Calculated properties

DFT-PBE gives CeTe3 (space group Cmcm) a spin magnetic moment of Ce of 0.76 μB.
DFT-r2SCAN gives the (011) surface of YAM (Al2O9Y4) (top layer O, then O and Al) a perpendicular relaxation of the outermost oxygen atoms away from the slab's central plane of -0.17 angstrom.
DFT-r2SCAN predicts that Cu2AgAu2Al2 (space group C2/m) has a spectral width of the hyperbolic regime of 0.00 eV and an average interband dielectric loss factor ε″ over the 800–2500 nm band of 45.
DFT-r2SCAN predicts that Nb5Rh (space group Cmmm) has a Bader volume averaged over Nb sites of 16.6 Å³ and a Bader volume averaged over Rh sites of 20.1 Å³.
HSE06 + SOC gives p-type carriers in B4Ir4La (space group P42/n) a S at carrier concentration 1e+18 cm⁻³ and T = 600 K of 8 uV/K, a S at carrier concentration 1e+19 cm⁻³ and T = 600 K of 8 uV/K, a S at carrier concentration 1e+20 cm⁻³ and T = 600 K of 7 uV/K and a S at carrier concentration 1e+21 cm⁻³ and T = 600 K of 5 uV/K.
DFT-r2SCAN predicts that the (211) surface of LiRh2Si2 (space group P4/mbm) has a workfunction of 4.37 eV.
DFT-r2SCAN gives C3N4Zr8 (space group C2/m) an E_f of -1.49 eV per atom.
DFT-r2SCAN predicts that UIrGe2 (space group Immm) has a Ge–Ge nearest-neighbor distance of 2.44 angstrom, a shortest Ir–Ge distance of 2.47 angstrom, a shortest U–Ge distance of 2.97 angstrom and a shortest U–Ir distance of 3.18 angstrom.
r2SCAN+rVV10 gives the rhombohedral BiFeO3(11-20)/cubic ZnSe(110) interface a closest atomic contact across the interface of 1.96 angstrom and an interface dipole potential of -0.719 eV.
DFT-PBEsol gives BeBi2Cs4 (space group R-3m) an E_f of -0.30 eV per atom.
DFT-r2SCAN gives Sr4Fe3RuO12 (space group P4/mmm) a magnetization of 0.50 T and a spin polarization at the Fermi level of 18 %.
DFT-r2SCAN predicts that non-crystalline Hf0.62Si0.38O1.29N0.48 (remark: a learned potential made the glass) has a static dielectric constant of 15.074.